First-principles data

r2SCAN gives Al4 Pd5 Ti1 (space group P4/mmm) a resistivity times mean free path along worst axis of 18.4 ×10⁻¹⁶ Ω m². r²SCAN+rVV10 predicts that As1 Cl6 Cs1 Sr1 (space group P312) has a mean electron effective mass of 1.90 electron masses. PET-OMat-S (machine-learned potential) predicts that Al7 Co2 Nb2 Ta1 (space group Cm) (+1.5% [010] uniaxial strain, lateral dimensions fixed) has an energy relative to the unstrained cell of 2.847 meV/atom and a uniaxial stress, positive in tension of 3.950 GPa. r2SCAN gives Cu1 Mg3 Sr6 Zn2 (space group Cmmm) a density of 3.390 g/cm³, a mean distance to the nearest neighbour of 3.385 Å, a lattice constant a of 5.489 Å, a lattice constant b of 16.51 Å, a lattice constant c of 8.573 Å and a mean distance from Zn to its 8 nearest neighbours of 3.338 Å. r2SCAN predicts that Ni2 Pt2 Ti1 (space group C2/m) has a volume of 13 Å³ per atom. r²SCAN+rVV10 predicts that Ir1 La6 Te2 (space group P-62m) has a magnetisation of 0.019 T and a spin polarisation at Fermi level of -10 %. r2SCAN predicts that Fe1 Ni4 Rh1 (space group P6/mmm) has a computed band gap of 0.0 eV. r²SCAN+rVV10 gives Ba2 La12 Pd1 Te13 (space group R-3) a density of 6.37 g/cm³, an energy above competing phases of 30 meV/atom, a cohesive energy of 5.07 eV/atom and a states at Fermi level of 0.57 per eV per atom. AM05 predicts that Au1 Ni2 Zn1 (space group I4/mmm) (remark: doubtful: the average over energy may be far from the value at the Fermi level itself, and can even change the other way) has a density of states within about 0.2 eV of the Fermi level of 0.904 states/eV per atom. r²SCAN with HSE06 band edges predicts that a cerium-on-zinc substitution in Be1 P4 Si2 Zn1 (space group I-4) has a transition level above valence band (+2/+1) of 0.11 eV, a transition level below conduction band (+2/+1) of 1.86 eV, a transition level above valence band (+1/0) of 1.74 eV and a transition level below conduction band (+1/0) of 0.23 eV. r²SCAN+rVV10 with HSE06 band edges predicts that O on S's site in stibnite Sb2S3 (space group Pnma) (site 4c at 0.2 0.25 0.31) has a zero phonon line (hole capture at charge -2) of 1.17 eV and a mean phonon energy (hole capture at charge -2) of 16 meV. r2SCAN predicts that Al2 Eu1 Si2 (space group P-3m1) has an interband ε2 (0.5 eV) of 16, an interband ε2 (0.75 eV) of 8.8, an interband ε2 (1 eV) of 10, an interband ε2 (1.25 eV) of 9.9, an interband ε2 (1.5 eV) of 11 and an interband ε2 (2 eV) of 10. CHGNet 0.3.0 (machine-learned potential) predicts that As1 Bi1 Lu2 (space group R-3m) ((0001)-plane biaxial strain: +1.2%) has a lowest optical phonon at the zone centre (negative if imaginary) of 47.72 cm⁻¹. r²SCAN+rVV10 gives a-Al–Y–Sr–O (22.2 at.% Al, 13.2 at.% Y, 5.8 at.% Sr and 58.8 at.% O) (remark: a learned potential made the glass) a harmonic heat capacity (100 K) of 0.217 J/(g K), a harmonic heat capacity (150 K) of 0.335 J/(g K), a harmonic heat capacity (200 K) of 0.430 J/(g K), a harmonic heat capacity (250 K) of 0.503 J/(g K), a harmonic heat capacity (300 K) of 0.559 J/(g K) and a harmonic heat capacity (400 K) of 0.633 J/(g K). r2SCAN predicts that H8 Li2 Ni1 Sr1 (space group P-3m1) has a mean Bader charge (Li) of 0.89 e, a mean Bader charge (Sr) of 1.56 e, a mean Bader charge (Ni) of 0.23 e and a mean Bader charge (H) of -0.45 e. HSEsol predicts that Ba1 Ca1 Te3 Zn1 (space group Cmcm) has a computed widest gap near the Fermi level of 2.043 eV and a computed gap between filled and empty levels of 2.043 eV.